First-principles data

formula	symmetry	theory	compression modulus [GPa]
rhombohedral CuInSn2O6	R3, #146	MACE-MPA-0 (machine-learned potential)	113
cubic potassium hafnium fluoride	Fm-3m, #225	r2SCAN meta-GGA	18
orthorhombic LiSi2N3	Cmc2_1, #36	r2SCAN meta-GGA	169
LiSrAs	Pnma	r2SCAN meta-GGA	42